{"compound": "CuVF6", "space_group": "P-1, no. 2", "system": "at T = 300 K", "method": "r²SCAN", "lattice thermal conductivity [W/(m K)]": 4.1, "isotopically pure lattice thermal conductivity [W/(m K)]": 4.1, "lattice thermal conductivity in 100 nm grains [W/(m K)]": 3.4, "lattice thermal diffusivity [mm²/s]": 1.5, "isochoric heat capacity [MJ/(m³ K)]": 2.80, "heat capacity weighted anharmonic linewidth percent of frequency": 3.4}
{"compound": "Cd3Nd", "space_group": "Fm-3m", "method": "MACE-MPA-0 (machine-learned potential)", "remark": "not the ground state", "formation energy [eV per atom]": -0.3}
{"compound": "BaWO4 (001) with a CuAl (001) overlayer", "method": "r2SCAN+rVV10", "shortest distance across [Å]": 1.84, "interface dipole [eV]": 1.15}
{"compound": "Fm-3m CaF2(110) on P63mc GaN(11-20), fit 3", "method": "r2SCAN+rVV10", "work of separation [J/m²]": 0.832, "shortest distance across [Å]": 1.90, "interface dipole [eV]": -2.17}